Simulation summary

orthorhombic SnVO$_4$ (Cmmm, no. 65) was studied in Boltzmann equation in the hybrid HSE06 (remark: without scattering by spins), where its lattice thermal conductivity anisotropy ratio κ$_{max}$/κ$_{min}$ at 300 K (BTE, HSE06) equals 1.83, its lattice contribution to the thermal conductivity at 300 K, minimized over direction (Boltzmann equation, HSE06 hybrid functional) equals 13.15 W/m-K, its orientationally averaged κ$_{ph}$ at T = 300 K from the BTE with HSE06 force constants equals 18.60 W/m-K and its orientation-averaged phonon thermal conductivity at 300 K for a crystallite size of 50 nm, calculated with the HSE06 hybrid functional equals 10.9 W/m-K.
trigonal Sr$_2$Bi$_2$Te$_5$ (P-3m1, no. 164) was studied in Boltzmann equation in the hybrid HSE06+D3 (remark: relaxed again to a volume 9% smaller than its try's), where its lattice thermal conductivity anisotropy ratio κ$_{max}$/κ$_{min}$ at 300 K (BTE, HSE06) equals 1.67, its off-diagonal fraction κ$_{OD}$/κ$_L$ at 300 K from phonon Boltzmann transport at the HSE06 level equals 5.90 %, its mean relative phonon linewidth at 300 K (BTE, HSE06) equals 1.34 %, its lattice contribution to the thermal conductivity at 300 K, minimized over direction (Boltzmann equation, HSE06 hybrid functional) equals 1.71 W/m-K and its Tr(κ$_{ph}$)/3 at 300 K at the HSE06 level equals 2.47 W/m-K.